Calculated properties

HgIn₂Se₃S in P1 was studied in r2SCAN+rVV10, where its unit cell volume equals 194.5 Å³ and its number of atoms in the cell equals 7.
Pd₈Be in Fm-3m was studied in DFT-r2SCAN, where its unit cell volume (36 atoms) equals 523.1 Å³ and its volume per atom equals 14.53 Å³.
Within DFT-r2SCAN, Ca₂Ag₃In₂ in C2/m is found to have a unit cell volume (14 atoms) of 338.0 Å³ and a volume per atom of 24.14 Å³.
LiNbN₂ in R-3m was studied in r2SCAN+rVV10, where its unit cell volume (hexagonal axes, 24 atoms) equals 257.5 Å³.
La₃Sc₂AlO₉ in C2/c was studied in SCAN, where its unit cell volume equals 744.0 Å³ and its number of atoms in the cell equals 60.
Hf5C4O in Immm was studied in DFT-r2SCAN, where its unit cell volume (Z = 2) equals 247.7 Å³.
Within r2SCAN+rVV10, Rb₂TlPaTe₄ in P2/m is found to have a unit cell volume of 316.9 Å³ and a number of atoms in the cell of 8.
Tl₅NpSe₄ in C2/m was studied in r2SCAN+rVV10, where its unit cell volume (20 atoms) equals 616.8 Å³.
Fr3RbK2Bi2 in P3m1 was studied in DFT-r2SCAN, where its unit cell volume equals 434.4 Å³ and its number of atoms in the cell equals 8.
cubic perovskite CsCdF₃ was studied in DFT-r2SCAN, where its unit cell volume equals 89.69 Å³ and its number of formula units Z equals 1.
Within DFT-PBEsol, Y₄Zn₃In in R-3m is found to have a unit cell volume (hexagonal axes) of 546.4 Å³ and a number of atoms in the cell of 24.
Within PBE+D3(BJ), CuSe in P6₃mc is found to have a unit cell volume of 79.79 Å³ and a number of formula units Z of 2.